Simulation summary

Formula; Space group; Functional; Remark; Formation energy per atom [eV atom⁻¹]
orthorhombic Sr3Zn6Ga3PbGe2; Fmm2; vdW-DF3-opt1; doubtful: it includes the strain energy of another functional's geometry; -0.38
Fe2S3; R-3; BEEF-vdW; -; -0.37
hexagonal ZrPdAuAl; P6_3mc; r²SCAN; -; -0.76
La4O3N; Cmmm; r²SCAN; -; -2.72
monoclinic Zr3RuGa3; C2/m; r²SCAN; -; -0.64
orthorhombic CaScO(BO3); Pnma; r²SCAN; -; -3.36
Au2InGaS4; I-4; r²SCAN; -; -0.42
orthorhombic AlBNP; Pmc2_1; DFT-LDA; -; -0.73
cubic Ti5Ni3; Im-3m; r²SCAN; -; -0.19
hexagonal LaFeCo3B; P6/mmm; r²SCAN; -; -0.13
BaSrAg2Se2F2; P4mm; r²SCAN; -; -2.27
orthorhombic Pt3PdSi2; C222; DFT-LDA; doubtful: it includes the strain energy of another functional's geometry; -0.70